DFT results

Within PET-OMat-S+D3(BJ) (machine-learned potential), Cu2SiTe3 [Fdd2] is found to have a unit cell volume (96 atoms) of 2434 Å³. Within r2SCAN, TiZr$_2$N$_4$ [Pnma] is found to have a unit cell volume (28 atoms) of 325.6 Å³. ordered InAs$_{0.5}$P$_{0.5}$ [Cm] was studied in r2SCAN, where its unit cell volume equals 216.7 Å³ and its number of atoms in the cell equals 8. ZrGe [Fm$\bar{3}$m] was studied in LAK, where its unit cell volume equals 168.8 Å³ and its number of atoms in the cell equals 8. Within PBEsol, CrNbN$_2$ [P3m1] is found to have a unit cell volume (4 atoms) of 45.60 Å³. In$_3$Lu [Pm$\bar{3}$m] was studied in PBEsol, where its unit cell volume (Z = 1) equals 92.74 Å³. TiSi3C4 [P3m1] was studied in PBEsol, where its unit cell volume (16 atoms) equals 175.8 Å³ and its volume per atom equals 10.99 Å³. Within r²SCAN+SOC, InAlB2N4 [Pmm2] is found to have a unit cell volume of 72.09 Å³ and a number of formula units Z of 1. NiLa$_2$O$_4$ [I4/mmm] was studied in r2SCAN, where its unit cell volume equals 187.7 Å³ and its number of atoms in the cell equals 14. Within PBEsol, ZrTa3Sn2 [Fmm2] is found to have a unit cell volume (24 atoms) of 477.3 Å³. Pb$_2$SrCs$_2$Se$_4$ [C2/m] was studied in r2SCAN, where its unit cell volume equals 668.0 Å³ and its number of atoms in the cell equals 18. ordered InAlTe$_{2.5}$S$_{0.5}$ [Cm] was studied in r²SCAN+D3(BJ), where its unit cell volume (20 atoms) equals 617.5 Å³. Sn$_4$Au$_2$NiPd [P$\bar{3}$m1] was studied in PBEsol, where its unit cell volume equals 160.4 Å³ and its number of atoms in the cell equals 8. Within PBEsol, Sr2HfSnO6 [Fm-3m] is found to have a unit cell volume of 543.9 Å³ and a number of formula units Z of 4. Fe8Al [I4/mmm] was studied in r2SCAN (remark: doubtful), where its unit cell volume equals 214.1 Å³, its number of formula units Z equals 2 and its volume per atom equals 11.89 Å³. Within PET-MAD-S 1.6 (machine-learned potential), Pd$_3$Sc$_2$Y [P4/mmm] is found to have a unit cell volume (Z = 1) of 114.3 Å³. Y$_2$Se$_3$ [R$\bar{3}$c] was studied in SOGGA, where its unit cell volume (hexagonal axes) equals 832.3 Å³ and its number of atoms in the cell equals 30. Within PBE, Nd6NiGe2S14 [P3] is found to have a unit cell volume (23 atoms) of 520.0 Å³. Within TM, CuAl [P6/mmm] is found to have a unit cell volume of 87.89 Å³, a number of atoms in the cell of 6 and a volume per atom of 14.65 Å³. NiHfSb [P6$_3$mc] was studied in r2SCAN, where its unit cell volume (12 atoms) equals 221.6 Å³. SnCoCu$_2$S$_4$ [I$\bar{4}$2m] was studied in PET-OMat-S (machine-learned potential) (remark: not the ground state), where its unit cell volume equals 316.2 Å³ and its number of atoms in the cell equals 16. rock-salt GeS was studied in LDA, where its unit cell volume equals 148.4 Å³ and its number of atoms in the cell equals 8. Within r²SCAN+D3, GaCd$_4$SbTe$_4$ [R3m] is found to have a unit cell volume (hexagonal axes, Z = 3) of 998.7 Å³ and a volume per atom of 33.29 Å³. Within rev-vdW-DF2, CaAu$_2$GeSe$_2$Te$_2$ [C2] (remark: doubtful: it relaxed to a cell whose proportions differ from the given one's by over 8%) is found to have a unit cell volume of 463.8 Å³ and a number of formula units Z of 2. In2GaScN4 [Pm] was studied in PBEsol, where its unit cell volume (8 atoms) equals 112.8 Å³. Hf$_7$B$_4$C$_4$ [Immm] was studied in r2SCAN, where its unit cell volume equals 365.4 Å³, its number of atoms in the cell equals 30 and its volume per atom equals 12.18 Å³. Within r2SCAN, ScCu$_5$O$_4$ [Pc] is found to have a unit cell volume (80 atoms) of 916.8 Å³ and a volume per atom of 11.46 Å³. Within HSE06, Ti2InN [P63/mmc] is found to have a unit cell volume of 112.8 Å³ and a number of atoms in the cell of 8. AlPt$_2$Hf$_2$Sb [I$\bar{4}$2d] was studied in r²SCAN+D3(BJ), where its unit cell volume equals 486.0 Å³, its number of atoms in the cell equals 24 and its volume per atom equals 20.25 Å³. PtMoTe$_4$ [P$\bar{6}$m2] was studied in r²SCAN+rVV10, where its unit cell volume equals 156.2 Å³ and its number of atoms in the cell equals 6. HgCuInSiS$_4$ [I$\bar{4}$] was studied in r2SCAN, where its unit cell volume equals 346.2 Å³ and its number of formula units Z equals 2. chalcopyrite-type ZnGeP$_2$ was studied in vdW-DF-cx, where its unit cell volume (16 atoms) equals 317.4 Å³ and its volume per atom equals 19.84 Å³.